Zr(0001)/Sb2Te3(0001) junction | r2SCAN+rVV10 | minimum interfacial distance 2.83 Å | potential step due to the interface dipole 0.0738 eV